Calculated properties

Q: What does DFT (r2SCAN) give for Ag2Al (Cm)?
A: The minimum interatomic distance is 2.726 Å.

Q: What does DFT (r2SCAN) give for CoAu3Cu2Sn6 (C2/m)?
A: The minimum interatomic distance is 2.538 Å.

Task: estimate the DFT (r2SCAN) result for ordered InAs0.4Sb0.6 (Cm).
Answer: minimum interatomic distance 2.651 Å